DFT results

Formula, Space group, Method, Result
NbAl₈, No. 139, PET-OMat-S (machine-learned potential), cell volume V 297.9 Å³; number of formula units Z 2
SnCdO₂, No. 8, rev-vdW-DF2, volume of the conventional unit cell (16 atoms) 249.9 Å³